orthorhombic SiAs$_2$ [#55] / optB86b-vdW / unit cell volume 552.7 Å³ / number of atoms in the cell 24
monoclinic Cd$_8$MgSnS$_2$Te$_4$Se$_4$ [#10] / r²SCAN / unit cell volume (20 atoms) 494.8 Å³ / volume per atom 24.74 Å³
tetragonal TaNbS$_8$ [#89] / AM05 / unit cell volume 182.9 Å³ / number of formula units Z 1
Y2NiCd [P21/m] / r²SCAN / unit cell volume (Z = 2) 186.5 Å³